HSE06 run on orthoferrite YbFeO3 in Pnma finished: Yb spin moment = 0.99 μB, Fe spin moment = 3.98 μB